Simulation summary

When monoclinic Mo3TaW8 (001) [C2/m] (W2Mo-terminated, with W2Mo and W2Mo beneath) is calculated with DFT-r2SCAN, the work function is 4.72 eV.
We ran DFT-r2SCAN on the (001) surface of YAg2CuF8 [P-1] (ending in Ag0.5F (out of AgF) over F) and found that its work function is 6.97 eV.
When the (100) surface of Nb4CrN5 [I4/m] (10.3 Å film) is calculated with DFT-PBEsol, the work function is 3.32 eV.
We ran DFT-r2SCAN on hexagonal CLa5Sb3 (11-22) [P6_3/mcm] and found that its work function is 2.67 eV.
We ran DFT-r2SCAN on tetragonal Ga4Sr (001) [I4/mmm] (Sr-terminated, with Ga beneath) and found that its work function is 2.32 eV.
When hexagonal H6Ni2Th (11-21) [P6/mmm] (spin-paired calculation) is calculated with DFT-r2SCAN, the work function is 3.55 eV.
When monoclinic N4W3Zr3 (100) [C2] (thickness t = 11.8 Å) is calculated with r2SCAN+SOC, the work function is 3.35 eV.
We ran HSE12 on monoclinic MoNb2W8 (100) [C2/m] (thickness t = 15.6 Å) and found that its work function is 3.77 eV.
When hexagonal Al3AuNb2 (11-22) [P6_3/mmc] is calculated with r2SCAN+rVV10, the work function is 4.40 eV.
We ran DFT-r2SCAN on orthorhombic Co2Sc7Se2 (010) [Imm2] (thickness t = 13.8 Å) and found that its work function is 3.80 eV.
We ran r2SCAN+SOC on tetragonal BiCu2Sc2 (101) [P4/mbm] (thickness t = 10.0 Å) and found that its work function is 3.29 eV.
We ran DFT-HSE06 on Bi substituting for Se (next to 1 Sn and 2 Ta) in a sheet of TaSnSSe3 (8.33% Bi) (remark: doubtful) and found that its work function is 5.35 eV.
When monoclinic C2CoLa (001) [Cc] (terminated by half a plane of La, with C beneath) is calculated with DFT-r2SCAN, the work function is 1.99 eV.
When the (100) surface of Be2SnSiP4 [I-4] (7.8 Å film) is calculated with HISS, the work function is 5.17 eV.
When the (110) surface of ScZrN2 [P4/mmm] (4.5 Å film) is calculated with DFT-PBEsol (remark: doubtful), the work function is 2.18 eV.
When a film with its surfaces parallel to the (10-10) planes of GaSc3 (~11 Å thick, outermost Sc replaced by Ti) is calculated with HSE12s (remark: doubtful), the work function is 3.37 eV.
We ran DFT-r2SCAN on orthorhombic BiPr2Sn3 (130) [Cmmm] and found that its work function is 4.20 eV.
When rhombohedral Co3Ni2 (0001) [R-3m] is calculated with DFT-r2SCAN, the work function is 4.78 eV.
We ran DFT-PBEsol on stannite-type Cu2GeHgS4 (100) (thickness t = 8.2 Å) and found that its work function is 5.70 eV.
When tetragonal AuGa4Pt3Sr2 (100) [P-4m2] (SrPt2Ga2-terminated, with SrPtAuGa2 beneath) is calculated with DFT-r2SCAN, the work function is 3.71 eV.
When orthorhombic Li4Pt3Zn2 (130) [Cccm] is calculated with r2SCAN+rVV10, the work function is 3.14 eV.
We ran r2SCAN+rVV10 on triclinic BiHgN (010) [P-1] (terminated by half a plane of N, with Bi2Hg beneath) and found that its work function is 3.70 eV.
We ran DFT-HSE06 on monoclinic Au5CoIn4 (010) [Cm] (thickness t = 4.4 Å) and found that its work function is 4.37 eV.
We ran BEEF-vdW on the (110) surface of Sc2IrAl [P4/mmm] (9.3 Å film) and found that its work function is 4.16 eV.
When hexagonal BFeV (10-10) [P-62m] (BFeV-terminated, with Fe beneath) is calculated with DFT-r2SCAN, the work function is 4.69 eV.
We ran DFT-PBEsol on monoclinic La3NSeTe (010) [P2_1/m] (thickness t = 6.3 Å) and found that its work function is 2.79 eV.
When orthorhombic CoNi5Pd2 (001) [Immm] (thickness t = 7.5 Å) is calculated with r2SCAN+rVV10, the work function is 4.57 eV.
When cubic BHf3N3Zr (210) [Pm-3m] (Hf2BN-terminated, with HfZrN2 beneath) is calculated with DFT-r2SCAN, the work function is 3.27 eV.
When orthorhombic AuGa (100) [Pnma] (Ga-terminated, with 2 Au beneath) is calculated with DFT-r2SCAN, the work function is 4.49 eV.
We ran r2SCAN+rVV10 on the (001) surface of ThNi3 [Immm] and found that its work function is 2.42 eV.
When L12 Fe3Ge (110) is calculated with DFT-r2SCAN, the work function is 4.03 eV.
When cubic AgCr4InSe8 (110) [F-43m] (terminated by half a plane of Se, with Cr beneath) is calculated with DFT-r2SCAN, the work function is 4.62 eV.